r2SCAN and HSE06 gives Ba$_2$Gd(BO$_3$)$_2$Cl (space group P2$_1$/m) a frequency of the highest polar LO mode of 1402 cm^-1.
DFT (r2SCAN) predicts that the ytterbium copper tungsten oxide YbCuW$_2$O$_8$ (space group P2/c) has an Im ε$_{inter}$ at ħω = 0.5 eV of 0.26, an Im ε$_{inter}$ at ħω = 0.75 eV of 0.96, an Im ε$_{inter}$ at ħω = 1 eV of 0.28, an Im ε$_{inter}$ at ħω = 1.25 eV of 0.18, an Im ε$_{inter}$ at ħω = 1.5 eV of 0.26 and an Im ε$_{inter}$ at ħω = 2 eV of 0.83.